Calculations on rhombohedral Ga1 O7 Rb1 Se2 [R-3m, #166] with r²SCAN yield a density-of-states mass of conduction electrons of 0.72 m_e, a CB effective density of states at 300 K of 1.5e+19 cm^-3, an energy of the next conduction band above the lowest one of 0.15 eV, a mh* of 2.6 m_e, a hole DOS mass mdh of 4.0 m_e and a NV (300 K) of 2e+20 cm^-3.
With EV93, we obtain for monoclinic Bi1 K6 Na6 P3 [Cm, #8] an average electron effective mass of 0.12 m_e.
With r2SCAN+rVV10 and r2SCAN, we obtain for wurtzite MgTe a wavenumber of the most intense infrared band of 243 cm^-1, an integrated molar absorption coefficient of the strongest IR band of 339 km/mol, a ΣI_IR of 524 km/mol and a highest polar longitudinal optical phonon frequency of 291 cm^-1. Experimentally, MgTe (phase not stated) has a zone-centre LO phonon of 292 cm⁻¹ (300 K, Raman spectroscopy).
With r2SCAN+rVV10 with HSE06 band edges, we obtain for the Be vacancy in tetragonal Ag2 Be1 Se4 Sn1 [I-42m, #121] (under the most favorable growth conditions for the defect) a formation energy (EF = Eg/2) of 0.78 eV.
With r2SCAN + spin-orbit coupling, we obtain for electrons in NaCuTe [P4/nmm] an absolute Seebeck coefficient S(T = 900 K) at doping level N = 1e+18 cm⁻³ of -438 μV/K, an absolute Seebeck coefficient S(T = 900 K) at doping level N = 1e+19 cm⁻³ of -261 μV/K and an absolute Seebeck coefficient S(T = 900 K) at doping level N = 1e+20 cm⁻³ of -178 μV/K.
With r²SCAN, we obtain for ScRuPtAl [F-43m] a G of 102 GPa, a Young's modulus of 259 GPa, a Poisson coefficient of 0.27, a ρ of 10.1 g/cm^3, a hydrostatic bulk modulus of 188 GPa and an elastic anisotropy index Aᵁ of 0.00.
With revTPSS, we obtain for tetragonal N4 U1 W1 [P4/mmm, #123] (+1.5% (001) biaxial strain) an average DOS within approximately ±0.2 eV of the Fermi level of 0.462 states/eV per atom.
With r2SCAN+rVV10, we obtain for tetragonal NbP(001) on tetragonal Th2N2Te(103) a minimum interfacial distance of 2.04 angstrom.
Calculations on O on Se's site in wurtzite ZnSe [P63mc] (in the growth that favours it most) with r2SCAN with HSE06 band edges yield a formation energy at the VBM for charge state 0 of 1.02 eV and a formation energy at the VBM for charge state -1 of 3.79 eV.
With MACE-MPA-0+D3(BJ) (machine-learned potential), we obtain for monoclinic Cr1 I1 Te2 [C2/m, #12] (remark: doubtful: it relaxed to a cell whose proportions differ from the given one's by over 8%; without LO-TO splitting) an ω_max(Γ) of 234 cm^-1.
With r²SCAN, we obtain for kappa-Co3AlC a C11 of 440 GPa, a C12 of 115 GPa and a C44 of 101 GPa.
With r2SCAN + spin-orbit coupling, we obtain for Ti3VRu2 [P4/mmm] an orbital moment of V for c-axis magnetisation of -0.022 μB and a local orbital moment on V for spin quantisation along the a axis of -0.019 μB.
With r²SCAN, we obtain for a-ZrO2 covered by largely disordered Tl, interfacial oxygen 7 nm⁻² (remark: a learned potential made the glass) a separated-electrode WF of 4.399 eV.
Calculations on monoclinic Ag1 Mo6 Se6 [C2/m, #12] with r2SCAN+rVV10 yield a plasma frequency ωp of 1.47 eV, a Fermi velocity vF (rms) of 2.22 ×10⁵ m/s, a product of electrical resistivity ρ and carrier mean free path λ of 62.0 ×10⁻¹⁶ Ω m², a lowest plasma frequency ωp of 0.46 eV, a largest principal value of ωp of 2.41 eV and a product of resistivity and electron mean free path along the most favourable axis of 25.4 ×10⁻¹⁶ Ω m².
Calculations on Zr5Co2Bi2 [Cmce] with r²SCAN yield a Zr–Co nearest-neighbor distance of 2.65 angstrom and a Zr–Bi nearest-neighbor distance of 3.08 angstrom.
Calculations on the (010) surface of Y4Co2InGe4 [C2/m] (ending in Y4Co2InGe4 over Y4Co2InGe4) with r²SCAN yield an isotropic surface stress f (tensile positive) of 1.4 N/m.
Calculations on the orthorhombic Mo2C(111)/orthorhombic inverse perovskite Sr3SiO(010) contact with r2SCAN+rVV10 with HSE06 band edges (remark: this method failed a lab check: a barrier's change between two metals on one substrate) yield a barrier height ΦBn of 0.63 eV and a barrier height ΦBp of 0.05 eV.
Calculations on monoclinic O12 S3 V2 [C2/c, #15] with r2SCAN+U shifted to the HSE06 gap yield a direct absorption onset at α = 1 μm⁻¹ of 3.11 eV, a theoretical offset of the absorption onset above the band gap of 0.16 eV, a direct absorption onset at α = 10 μm⁻¹ of 4.45 eV, an optical absorption coefficient for vertical transitions at a wavelength of 589 nm of 0.00 per μm and a theoretical maximum power conversion efficiency of a 0.5 μm thick solar cell from direct absorption of 3.3 %.
With r2SCAN+rVV10, we obtain for LaScTe3 [Pnma] a ΔE_hull of 28 meV/atom, a cohesive energy (E_coh) of 4.84 eV/atom, a ρ of 6.24 g/cm^3 and an energy of formation including the spin-orbit interaction of -1.637 eV/atom.
Calculations on rhombohedral Au1 Ca2 Rh3 [R-3m, #166] with r²SCAN yield a principal EFG component Vzz at the Ca site of -0.31 ×10²¹ V/m², a quadrupole asymmetry parameter for calcium of 0.00, a size of the Ca NMR quadrupolar coupling CQ of 0.308 MHz, a position of the highest-frequency peak in the calcium NQR spectrum of 0.066 MHz and a principal EFG component Vzz at the Rh site of -3.89 ×10²¹ V/m².
With r2SCAN+rVV10, we obtain for tetragonal Pt1 Te4 Y5 [I4/mmm, #139] a C11 of 110 GPa, a C12 of 66.9 GPa, a C13 of 38.7 GPa, a C33 of 117 GPa, a C44 of 27.0 GPa and a C66 of 79.8 GPa.
Calculations on tetragonal Ge1 Nb1 Te1 [P4/nmm, #129] with r2SCAN+rVV10 yield an incompressibility of 56 GPa.
With HSE, we obtain for the tetragonal Co1 Fe1 Pt2 (100) surface [I4/mmm, #139] (7.5-Å-thick slab) an average DOS within approximately ±0.2 eV of the Fermi level of 0.275 states/eV per atom, a spin polarization around the Fermi energy of -47.48 % and a largest on-site spin moment of 3.606 μB.
Calculations on hexagonal Co3 Mo2 Si1 [P6_3/mmc, #194] with r²SCAN yield an average Mo Bader charge of 0.61 e, an average Co Bader charge of -0.44 e and an average Si Bader charge of 0.10 e.
Calculations on tetragonal ordered AlSb0.5P0.5 [P-4m2, #115] with r2SCAN+rVV10 yield a ratio of bulk to shear moduli (K/G) of 1.78, a vl of 5.97 km s⁻¹, a vt of 3.38 km s⁻¹, a mean sound speed of 3.76 km s⁻¹, a Debye characteristic temperature of 386 K and a minimum lattice thermal conductivity of 0.84 W/(m K).
With r²SCAN, we obtain for orthorhombic Ca1 Cu1 Zn1 [Pnma, #62] a G of 20.1 GPa, a Young's modulus of 53.8 GPa, a Poisson coefficient of 0.34, a ρ of 4.83 g/cm^3, a hydrostatic bulk modulus of 56.2 GPa and an elastic anisotropy index Aᵁ of 0.97.
Calculations on Sr4SeS3 [Pm-3m] with r2SCAN+rVV10 shifted to the HSE06 gap yield a direct absorption onset at α = 10 μm⁻¹ of 3.98 eV, an optical absorption coefficient for vertical transitions at a wavelength of 589 nm of 0.00 per μm and a theoretical maximum power conversion efficiency of a 0.5 μm thick solar cell from direct absorption of 0.4 %.
With r²SCAN, we obtain for tetragonal Ge1 Hf1 Ni4 Zn2 [P4/mmm, #123] an atomic volume of 12.8 Å3/atom.
Calculations on Al0.8125Ga0.1875N/Al0.5625Ga0.4375N on AlN(0001) with HSE06 + spin-orbit coupling yield an electron barrier from the first layer into the second layer of -0.370 eV, a theoretical band gap Eg of the first layer of 5.180 eV and a theoretical band gap Eg of the second layer of 4.539 eV.
With r²SCAN, we obtain for tetragonal As1 Ga1 Ru2 [P4/mmm, #123] an atomic volume of 13.7 Å3/atom.
Calculations on orthorhombic Ge1 Sc1 [Cmcm, #63] with r²SCAN yield a ΔHf of -0.90 eV/atom.
Calculations on the (001) surface of Sr3GeO [Pnma] (3.5 Å film) with HSE yield a valence band maximum below the vacuum level of 2.66 eV.